DFT results

At the DFT-r2SCAN level, the (001) surface of NbV2O6 in Pmn21 shows a surface energy γ of 1.12 J/m2.